- rhombohedral AlCu6 (space group R-3): r²SCAN mean Bader basin volume (Cu) 12.4 Å³, mean Bader basin volume (Al) 8.9 Å³